First-principles data

| crystal | symmetry | system | theory | remark | result |
|---|---|---|---|---|---|
| orthorhombic Se5Zr | Cmcm | - | optB88-vdW | - | formation energy -0.73 eV per atom |
| orthorhombic Pd5Ti3 | Ibam | - | r²SCAN | - | interband ε2 (3 eV) 20; interband ε2 (5 eV) 10 |
| monoclinic AgBa8Sr2 | C2/m | - | r²SCAN | - | field gradient Vzz (Sr) 1.98 ×10²¹ V/m²; field gradient's asymmetry (Sr) 0.43; quadrupole coupling size (Sr) 14.6 MHz; highest NQR line (Sr) 2.39 MHz; field gradient Vzz (Ag) -3.06 ×10²¹ V/m²; field gradient's asymmetry (Ag) 0.53 |
| I41/amd Mo2N(001) on Im-3m W(100), fit 4 | - | - | r2SCAN+rVV10 | - | work of separation 7.02 J/m²; shortest distance across 2.00 Å; contact potential -0.962 eV |
| hexagonal In2Ni4ScZr | P-6m2 | - | r²SCAN | - | quadrupole coupling size (Zr) 16.0 MHz; highest NQR line (Zr) 4.79 MHz; field gradient Vzz (In) 19.6 ×10²¹ V/m²; field gradient's asymmetry (In) 0.00; quadrupole coupling size (In) 366 MHz; highest NQR line (In) 61.0 MHz |
| orthorhombic Ag4Ce3Sn4(114) | Immm | - | r²SCAN | - | work function 3.81 eV |
| cubic PbPo | Fm-3m | - | HSE06+D3 | - | computed band gap 0.51 eV |
| rhombohedral Cr2SeTe2 | R-3m | - | HSE | - | computed band gap 0.73 eV |
| tetragonal ordered La3In0.8Ga0.2 | P4/mmm | - | r²SCAN | - | log moment slope with log volume 13.3; hydrostatic bulk modulus 36.0 GPa |
| cubic O4TiV2(100) | Fd-3m | top layer Ti, then V2O4, from the bulk band edges | r2SCAN+U | - | surface ionization energy 3.52 eV |
| rhombohedral AgCu3O2 | R-3m | fluorine-on-oxygen substitution (FO), under the most favorable growth conditions for the defect | r2SCAN with HSE06 band edges | - | formation energy with Fermi level at valence band top (charge +1) 0.73 eV; formation energy with Fermi level at valence band top (charge 0) 2.49 eV; formation energy with Fermi level at valence band top (charge -1) 2.90 eV |
| tetragonal SiTb5Te4 | I4/m | - | r2SCAN+rVV10 | 4f moments left out | magnetic moment 0.00 μB per atom |